When rhombohedral PtCo3Ga4 (R3) is calculated with DFT (PBEsol), the cell volume V (hexagonal axes) is 305.2 Å³ and the number of formula units Z is 3.
We ran DFT (r2SCAN) on hexagonal Hf4AuGeC2 (P-6m2) and found that its conventional cell volume is 128.9 Å³, its number of atoms in the cell is 8 and its volume per atom is 16.11 Å³.
We ran PET-OMAD-S (machine-learned potential) on orthorhombic Al2B5N4As3 (Imm2) and found that its volume of the unit cell is 339.7 Å³ and its number of atoms in the cell is 28.
When Ga2AlP3 (I-4m2) is calculated with DFT (PBEsol), the unit cell volume (Z = 2) is 242.6 Å³ and the volume per atom is 20.22 Å³.
When trigonal Hg3SSe2 (P3m1) is calculated with Stillinger-Weber (force field), the volume of the unit cell (12 atoms) is 324.9 Å³.
When MoH2 (P63mc) is calculated with DFT (r2SCAN), the unit cell volume is 41.76 Å³ and the number of formula units Z is 2.
We ran DFT (PBEsol) on tetragonal Rb2HgF4 (I4/mmm) and found that its cell volume V (Z = 2) is 288.2 Å³ and its volume per atom is 20.58 Å³.
When Fe2P-type Pt2Ge (P-62m) is calculated with PBE+D3, the volume of the conventional unit cell is 137.7 Å³ and the number of formula units Z is 3.